First-principles data

crystal	space group	functional	remark	result
SnNi₂Nd₆	Immm	PBE	-	unit cell volume 1013 Å³; number of atoms in the cell 36
RaCd2P2	P-3m1	r2SCAN	-	cell volume (Z = 1) 134.1 Å³
VMg₂O₄	I4₁/amd	r2SCAN	-	volume of the conventional unit cell 288.4 Å³; number of formula units Z 4
tetragonal TiSrO₃	I4/mcm	rigid-ion Morse (force field)	doubtful	unit cell volume (20 atoms) 241.4 Å³
K₆H₄ClF	C2/m	PBEsol	-	cell volume V 551.0 Å³; number of formula units Z 2
wolframite WNiO₄	-	PBE+D3	-	cell volume (12 atoms) 127.6 Å³; volume per atom 10.63 Å³
Mg₅OSe₄	Immm	MACE-MPA-0 (machine-learned potential)	-	volume of the unit cell 371.7 Å³; number of atoms in the cell 20
CoMo₂Ta₃	P4/mmm	r2SCAN	-	unit-cell volume (6 atoms) 94.98 Å³; volume per atom 15.83 Å³
Hg₃Na₄FrF₁₂	Im-3	r2SCAN	-	volume of the conventional unit cell (Z = 2) 604.8 Å³
Pb₄SSe₂Te	Pmmm	LDA	-	cell volume (8 atoms) 220.9 Å³
NaMgSb	P4/nmm	PBE	-	volume of the unit cell (6 atoms) 167.1 Å³
VLa₂ZnO₆	R-3	PET-OMat-S (machine-learned potential)	-	volume of the conventional unit cell (hexagonal axes, Z = 3) 374.0 Å³
SbBN₂	R3m	PBEsol	-	unit cell volume (hexagonal axes, Z = 3) 125.6 Å³
Sc₆Se₂S	P2₁/c	r2SCAN	-	cell volume V 376.2 Å³; number of atoms in the cell 18; volume per atom 20.90 Å³
CaSc2Pt3	P4/mmm	PBEsol	-	cell volume (Z = 1) 110.6 Å³; volume per atom 18.44 Å³
Lu₂La₂Ge₂O	I4/mmm	PBEsol	-	volume of the unit cell (Z = 2) 316.5 Å³; volume per atom 22.60 Å³